Simulation summary

r²SCAN gives Al4PAs2Sb (I-4) an E_form of -0.54 eV atom⁻¹.

r²SCAN predicts that RuMg (P4/mmm) has an E_form of 0.16 eV atom⁻¹.

r²SCAN gives Fe3Sr2O3S2 (Pbam) an E_form of -1.77 eV atom⁻¹.

r²SCAN gives Co3Fe2B2 (I41/amd) an E_form of -0.10 eV atom⁻¹.

LAK predicts that LaSbS2Br2 (P21/c) has an E_form of -1.52 eV atom⁻¹.

r²SCAN gives double perovskite ReSr2LiO6 (Fm-3m) an E_form of -2.57 eV atom⁻¹.

r²SCAN predicts that Au4Pt4Pd (I4/mmm) has an E_form of 0.03 eV atom⁻¹.

r²SCAN gives Sn3Rh4Ba2Sb (P-4m2) an E_form of -0.67 eV atom⁻¹.

r²SCAN gives Cu3Al (Pnma) an E_form of -0.16 eV atom⁻¹. In experiments on Cu3Al (phase not stated), the formation enthalpy is -16.8 kcal/mol (298 K).

PET-OMAD-S (machine-learned potential) predicts that Hg4Cd3ZnMg4 (P-43m) has an E_form of -0.03 eV atom⁻¹.

r²SCAN+D3(BJ) gives InAl3Se4 (Cm) an E_form of -0.77 eV atom⁻¹.

r²SCAN+rVV10 predicts that C2H8I3NSn (Pna21) has an E_form of -0.34 eV atom⁻¹.

r²SCAN+rVV10 predicts that C11H12Cl3NO3 (P-1) has an E_form of -0.30 eV atom⁻¹.

r²SCAN predicts that V3CSb (Cmcm) has an E_form of -0.36 eV atom⁻¹.

HSE06 predicts that TaNbVN3 (P-6) (remark: doubtful: it includes the strain energy of another functional's geometry) has an E_form of -1.18 eV atom⁻¹.

r²SCAN gives Rh3La2C2 (P1) an E_form of -0.50 eV atom⁻¹.